Simulation summary

| Crystal | Space group | Case | Method | Remark | Result |
|---|---|---|---|---|---|
| tetragonal Ta2NiRuSn2 | I-42d, #122 | n-type carriers | HSE06 with spin–orbit coupling | - | Seebeck coefficient at 300 K (doping 1e+18 per cm³) -482 μV/K; Seebeck coefficient at 300 K (doping 1e+19 per cm³) -288 μV/K; Seebeck coefficient at 300 K (doping 1e+20 per cm³) -120 μV/K; Seebeck coefficient at 300 K (doping 1e+21 per cm³) -35 μV/K |
| diamond-cubic Ge | - | hole carriers | r2SCAN with spin–orbit coupling | The undoped crystal's own electrons and holes change the coefficient by 10 μV/K or more up to 10¹⁹ per cm³ at 600 K and up to 10¹⁹ at 900 K, and the second set's often at heavier doping and lower temperature too. Those values, of which some even have their sign reversed, hang on the gap, and on giving electrons and holes the same relaxation time. r2SCAN usually makes a gap too narrow. HSE06 gives these bands a gap of 0.69 eV | Seebeck coefficient at 300 K (doping 1e+18 per cm³) 377 μV/K; Seebeck coefficient at 300 K (doping 1e+19 per cm³) 195 μV/K; Seebeck coefficient at 300 K (doping 1e+20 per cm³) 81 μV/K |
| wurtzstannite Cu2ZnGeS4 | - | n-type carriers | HSE06 with spin–orbit coupling | - | Seebeck coefficient at 300 K (doping 1e+18 per cm³) -304 μV/K; Seebeck coefficient at 300 K (doping 1e+19 per cm³) -130 μV/K; Seebeck coefficient at 300 K (doping 1e+20 per cm³) -55 μV/K; Seebeck coefficient at 300 K (doping 1e+21 per cm³) -42 μV/K |
| KNO3 phase IV | - | hole carriers | r2SCAN with spin–orbit coupling | The holes are so heavy that they may hop rather than move in bands, which the calculation assumes | Seebeck coefficient at 300 K (doping 1e+18 per cm³) 805 μV/K; Seebeck coefficient at 300 K (doping 1e+19 per cm³) 607 μV/K; Seebeck coefficient at 300 K (doping 1e+20 per cm³) 408 μV/K; Seebeck coefficient at 300 K (doping 1e+21 per cm³) 213 μV/K |
| HoBi2O4Cl | P4/mmm | electrons | r2SCAN with spin–orbit coupling | - | Seebeck coefficient at 300 K (doping 1e+18 per cm³) -347 μV/K; Seebeck coefficient at 300 K (doping 1e+19 per cm³) -163 μV/K; Seebeck coefficient at 300 K (doping 1e+20 per cm³) -47 μV/K |
| rhombohedral SnGeO3 | R-3, #148 | hole carriers | r2SCAN with spin–orbit coupling | - | Seebeck coefficient at 300 K (doping 1e+18 per cm³) 411 μV/K; Seebeck coefficient at 300 K (doping 1e+19 per cm³) 220 μV/K; Seebeck coefficient at 300 K (doping 1e+20 per cm³) 73 μV/K |
| Na3MoO3N | Pmn21 | electrons | HSE06 with spin–orbit coupling | - | Seebeck coefficient at 300 K (doping 1e+18 per cm³) -528 μV/K; Seebeck coefficient at 300 K (doping 1e+19 per cm³) -332 μV/K; Seebeck coefficient at 300 K (doping 1e+20 per cm³) -157 μV/K; Seebeck coefficient at 300 K (doping 1e+21 per cm³) -87 μV/K |
| triclinic BaCa2Si3O9 | P-1, #2 | hole carriers | HSE06 with spin–orbit coupling | - | Seebeck coefficient at 300 K (doping 1e+18 per cm³) 730 μV/K; Seebeck coefficient at 300 K (doping 1e+19 per cm³) 532 μV/K; Seebeck coefficient at 300 K (doping 1e+20 per cm³) 332 μV/K; Seebeck coefficient at 300 K (doping 1e+21 per cm³) 121 μV/K |
| orthorhombic B | Pnnm, #58 | hole carriers | r2SCAN with spin–orbit coupling | - | Seebeck coefficient at 300 K (doping 1e+18 per cm³) 564 μV/K; Seebeck coefficient at 300 K (doping 1e+19 per cm³) 367 μV/K; Seebeck coefficient at 300 K (doping 1e+20 per cm³) 180 μV/K; Seebeck coefficient at 300 K (doping 1e+21 per cm³) 58 μV/K |
| rhombohedral Bi3O3(AsO4) | R3m, #160 | hole carriers | r2SCAN with spin–orbit coupling | - | Seebeck coefficient at 300 K (doping 1e+18 per cm³) 730 μV/K; Seebeck coefficient at 300 K (doping 1e+19 per cm³) 532 μV/K; Seebeck coefficient at 300 K (doping 1e+20 per cm³) 333 μV/K; Seebeck coefficient at 300 K (doping 1e+21 per cm³) 139 μV/K |
| hexagonal BiTeCl | P63mc, #186 | hole carriers | r2SCAN with spin–orbit coupling | The undoped crystal's own electrons and holes change the coefficient by 10 μV/K or more up to 10¹⁸ per cm³ at 600 K and up to 10¹⁹ at 900 K, and the second set's often at heavier doping and lower temperature too. Those values, of which some even have their sign reversed, hang on the gap, and on giving electrons and holes the same relaxation time. r2SCAN usually makes a gap too narrow. HSE06 gives these bands a gap of 0.78 eV | Seebeck coefficient at 300 K (doping 1e+18 per cm³) 398 μV/K; Seebeck coefficient at 300 K (doping 1e+19 per cm³) 203 μV/K; Seebeck coefficient at 300 K (doping 1e+20 per cm³) 71 μV/K; Seebeck coefficient at 300 K (doping 1e+21 per cm³) 37 μV/K |
| ZnIn2Te2S2 | P1 | holes | HSE06 with spin–orbit coupling | - | Seebeck coefficient at 300 K (doping 1e+18 per cm³) 447 μV/K; Seebeck coefficient at 300 K (doping 1e+19 per cm³) 255 μV/K; Seebeck coefficient at 300 K (doping 1e+20 per cm³) 104 μV/K; Seebeck coefficient at 300 K (doping 1e+21 per cm³) 33 μV/K |